Computed values

TaNa5O5 (space group C2/c); r2SCAN; incompressibility 62 GPa
Mn6Fe7 (space group P-1); r2SCAN; incompressibility 96 GPa
V2GaO4 (space group I4_1/amd); r2SCAN+U; incompressibility 206 GPa
beta-AlNaO2; r2SCAN; incompressibility 88 GPa
ordered FrBr0.75I0.25 (space group Cmmm); PBEsol; incompressibility 12 GPa
Al2CO (space group R-3m); r2SCAN; incompressibility 204 GPa
InZr4N (space group P2/m); r2SCAN; incompressibility 122 GPa
Sc6SiS5 (space group C2/m); r2SCAN; incompressibility 98 GPa
ZnPd4La2Ge3 (space group P-4m2); r2SCAN; incompressibility 115 GPa
Hf4C3N (space group R-3m); r2SCAN; incompressibility 252 GPa
Ga3Ir4Mn (space group Pmmm); r2SCAN; incompressibility 240 GPa
Al3O3(PO4) (space group R3m); r2SCAN; incompressibility 188 GPa